Simulation summary

Compound, Space group, System, Theory, Wire-grid extinction ratio at 365 nm [dB], Wire-grid transmittance at 365 nm [%]
AgGe2P3, Cmc2_1, "gap: HSE06, wavelength: 365, period: 100, width: 30, height: 150", "Meep, on r²SCAN with the gap of HSE06", 38.9, 63
Sc5P4S, I4/m, -, "Meep, on r²SCAN", 26.0, 66
Mn6Ni16Si7 G-phase, -, -, "Meep, on r²SCAN", 25.2, 66
Zn3CoFe8O16, P-4m2, -, "Meep, on r²SCAN+U with the gap of HSE06", 2.7, 91
BaCdSi, P4/nmm, "gap: HSE06, wavelength: 365, period: 100, width: 30, height: 150", "Meep, on r²SCAN", 30.8, 67